DFT results

At the r²SCAN+U+rVV10 level, rhombohedral Na<sub>2</sub>CdMnBr<sub>6</sub> (space group R3) shows an energy above hull of 41 meV/atom and a density of 4.19 g/cm³.
At the HSE06 with spin–orbit coupling level, AlSb/InAs<sub>0.875</sub>Sb<sub>0.125</sub>, pseudomorphic on InAs(110) shows an electron barrier from the first layer into the second of -1.291 eV, a hole barrier from the first layer into the second of 0.080 eV, a computed first layer's gap of 1.362 eV and a computed second layer's gap of 0.151 eV.
At the HSE level, the O vacancy in orthorhombic ZnGaON (space group Pca2<sub>1</sub>) (remark: further charges may be stable) shows a transition level above valence band (+2/0) of 1.32 eV and a transition level below conduction band (+2/0) of 1.36 eV.
At the r²SCAN with HSE06 band edges level, Sb on Sn's site in CdSnF6 (space group R-3) (in the growth that favours it most) shows a formation energy with Fermi level at valence band top (charge +1) of -4.40 eV and a formation energy with Fermi level at valence band top (charge -1) of 6.04 eV.
According to r²SCAN+U, tetragonal GdNpO<sub>4</sub> (space group P4/mmm) has a field gradient Vzz (Gd) of -5.00 ×10²¹ V/m², a field gradient's asymmetry (Gd) of 0.00, a quadrupole coupling size (Gd) of 154 MHz, a highest NQR line (Gd) of 76.8 MHz, a field gradient Vzz (O) of 2.32 ×10²¹ V/m² and a field gradient's asymmetry (O) of 0.51.
At the r²SCAN level, rhombohedral Sr<sub>3</sub>Zn<sub>2</sub>Al<sub>7</sub> (space group R-3m) shows a nearest neighbours (Zn–Al) of 2.66 Å, a nearest neighbours (Al–Al) of 2.84 Å, a nearest neighbours (Sr–Zn) of 3.34 Å and a nearest neighbours (Sr–Al) of 3.35 Å.
According to r²SCAN+rVV10, LaY2Sb2 (space group P4/mbm) (remark: metallic, and in good metals electrons carry most of the heat) has a bulk over shear modulus of 1.50, a longitudinal sound speed of 4.34 km/s, a transverse sound speed of 2.58 km/s, a mean sound speed of 2.85 km/s, a Debye temperature of 276 K and a minimum lattice thermal conductivity of 0.56 W/(m K).
According to r²SCAN, monoclinic WPt<sub>8</sub>Zn<sub>2</sub> (space group C2/m) has a plasma frequency of 2.68 eV, a rms Fermi velocity of 2.55 ×10⁵ m/s, a resistivity times mean free path of 19.9 ×10⁻¹⁶ Ω m², a lowest plasma frequency of 2.29 eV, a highest plasma frequency of 2.96 eV and a resistivity times mean free path along best axis of 16.9 ×10⁻¹⁶ Ω m².
According to r²SCAN, tetragonal ScNiBC (space group P4/nmm) has a plasma frequency of 2.82 eV, a rms Fermi velocity of 4.36 ×10⁵ m/s, a resistivity times mean free path of 29.1 ×10⁻¹⁶ Ω m², a lowest plasma frequency of 2.54 eV, a highest plasma frequency of 3.32 eV and a resistivity times mean free path along best axis of 21.5 ×10⁻¹⁶ Ω m².
According to r²SCAN+U, Sr3Fe2PdO9 (space group P-3m1) has an interband ε2 (3 eV) of 8.3 and an interband ε2 (5 eV) of 3.4.
At the r²SCAN level, trigonal TlPdRhF<sub>6</sub> (space group P312) shows a nearest neighbours (Rh–F) of 1.99 Å, a nearest neighbours (Pd–F) of 2.19 Å and a nearest neighbours (Tl–F) of 2.75 Å.
At the HSE level, tetragonal K<sub>2</sub>AuCl<sub>4</sub> (space group P4/mmm) shows a computed band gap of 1.74 eV.
According to HSE, tetragonal AgHg<sub>2</sub>GaSe<sub>4</sub> (space group I-42m) has a computed band gap of 0.60 eV.
At the r²SCAN with spin–orbit coupling level, n-type conduction in tetragonal BaAg<sub>2</sub>Hg<sub>2</sub>O<sub>4</sub> (space group P4/nbm) shows a Seebeck coefficient at 600 K (doping 1e+18 per cm³) of -440 μV/K, a Seebeck coefficient at 600 K (doping 1e+19 per cm³) of -247 μV/K and a Seebeck coefficient at 600 K (doping 1e+20 per cm³) of -91 μV/K.
According to r²SCAN+U, cubic Rb<sub>4</sub>CdPu<sub>3</sub>O<sub>12</sub> (space group Im-3m) has an electrons per atom (filled shells, Rb 4p) of 5.9, a band centre from the valence band top (filled shells, Rb 4p) of -9.19 eV, an electrons per atom (filled shells, Cd 4d) of 9.9, a band centre from the valence band top (filled shells, Cd 4d) of -7.46 eV, an electrons per atom (filled shells, Pu 6d) of 1.6 and a band centre from the valence band top (filled shells, Pu 6d) of -3.39 eV.
According to rVV10, rhombohedral Ti<sub>3</sub>S<sub>3</sub>Se<sub>2</sub>Te (space group R3) (at p = 2 GPa) has a density of states within about 0.2 eV of the Fermi level of 0.349 states/eV per atom.
At the r²SCAN level, Sr2Mg2Pt (space group C2/c) shows a plasma frequency of 2.83 eV, a rms Fermi velocity of 3.67 ×10⁵ m/s, a resistivity times mean free path of 25.0 ×10⁻¹⁶ Ω m², a lowest plasma frequency of 2.34 eV, a highest plasma frequency of 3.33 eV and a resistivity times mean free path along best axis of 19.8 ×10⁻¹⁶ Ω m².
According to HSEsol, B2 SnTe has a density of states within about 0.2 eV of the Fermi level of 0.586 states/eV per atom and a mean Fermi velocity of 9.071 10⁵ m/s.
According to r²SCAN, SrSnTeO6 (space group P312) has a strongest infrared line of 527 cm-1, a strongest infrared line's intensity of 2421 km/mol, a total infrared intensity of 5192 km/mol and a highest polar longitudinal frequency of 708 cm-1.
At the r²SCAN level, orthorhombic Sc<sub>2</sub>FeSi<sub>2</sub> (space group Immm) shows a Neel temperature of 312 K, a mean field temperature of 426 K and a magnon bandwidth of 155 meV.
At the r²SCAN with spin–orbit coupling level, positive charge carriers (holes) in sillimanite (Al<sub>2</sub>SiO<sub>5</sub>) (space group Pnma) shows a highest power factor over relaxation time (300 K) of 15 ×10¹⁰ W/(m K² s), a highest power factor over relaxation time (600 K) of 23 ×10¹⁰ W/(m K² s) and a highest power factor over relaxation time (900 K) of 24 ×10¹⁰ W/(m K² s).
According to HSE, SrAuCuSi2 (space group I-4m2) has a lowest optical phonon at the zone centre (negative if imaginary) of 73.79 cm⁻¹.
According to SOGGA, substitutional In on the Sr site in orthorhombic Sr<sub>2</sub>Cu<sub>3</sub>O<sub>5</sub> (space group Cmmm) (1 out of 8) has a density of states within about 0.4 eV of the Fermi level of 0.268 states/eV per atom.
At the r²SCAN level, InGaBP3 (space group P3m1) (-1% biaxial strain in the (0001) plane) shows a volume of 18.7 Å³ per atom.